r2SCAN+U predicts that ZnNi2ZrO5 (P21/c, monoclinic) has a formation enthalpy of -2.14 eV/atom.